With TM, we obtain for Sc2PtPd (P4/mmm) a ΔE_f of -0.97 eV/atom.
With HISS, we obtain for La-site Pb in LTO NiLa2O4 (with 25% lead) a total magnetization of the cell of 3 μ_B and a largest atomic spin magnetic moment of 1.564 μ_B.
With DFT-r2SCAN, we obtain for In3Tl2CsF12 (R-3m, no. 166) a DOS effective mass m_d* of the conduction band of 0.70 m0, a CB effective density of states at 300 K of 1.5e+19 per cm³, an energy offset of the second conduction band from the first of 1.53 eV, an effective mass (holes) of 25 m0, a m_h* (DOS) of 30 m0 and a valence-band effective DOS at 300 K of 4.1e+21 per cm³.
With DFT-r2SCAN, we obtain for ScIrCoSn (F-43m) a K_0 of 161 GPa.
With DFT-r2SCAN, we obtain for Hf6MoAl (I4/mmm) a main component V_zz of the EFG tensor at Mo of -0.82 ×10²¹ V/m², a Mo-site field-gradient asymmetry parameter of 0.00, a magnitude of C_Q(Mo) of 0.436 MHz, a max. NQR freq. (Mo) of 0.131 MHz and a main component V_zz of the EFG tensor at Al of 0.01 ×10²¹ V/m².
Experimentally, Mg2SiO4 (Pnma) has a thermal conductivity of 3.3 W/(m K) (forsterite, ceramic). Calculations on α-Mg2SiO4 with Boltzmann equation in r²SCAN yield a ratio of coherence conductivity κ_c to total lattice thermal conductivity κ_L at 300 K (BTE with the r2SCAN functional) of 5.00 %, a κ_ph anisotropy ratio (max/min, 300 K, r2SCAN-BTE) of 2.14, a r2SCAN phonon thermal conductivity κ_ph in the direction of poorest heat conduction at 300 K of 6.54 W/(m K), a mean relative phonon linewidth at 300 K (BTE, r2SCAN) of 1.20 % and a directionally averaged lattice thermal conductivity κ_L at 300 K from the r2SCAN phonon BTE of 10.86 W/(m K).
With r²SCAN + spin-orbit coupling, we obtain for Sr2Pd3P3 (Immm) (remark: The undoped crystal's own electrons and holes change the coefficient by 10 μV/K or more up to 10²¹ per cm³ at 300 K, up to 10²¹ at 600 K and up to 10²¹ at 900 K, and the second set's often at heavier doping and lower temperature too. Those values, of which some even have their sign reversed, hang on the overlap, and on giving electrons and holes the same relaxation time. r2SCAN can close a real gap) an intrinsic S at 900 K of -2 μV/K.
With r²SCAN + spin-orbit coupling, we obtain for conduction electrons in SrSbF5 (Pbcm, no. 57) a Seebeck coefficient α for a doping density of 1e+18/cm³ at 600 K of -612 μV/K, a Seebeck coefficient α for a doping density of 1e+19/cm³ at 600 K of -416 μV/K, a Seebeck coefficient α for a doping density of 1e+20/cm³ at 600 K of -235 μV/K and a Seebeck coefficient α for a doping density of 1e+21/cm³ at 600 K of -89 μV/K.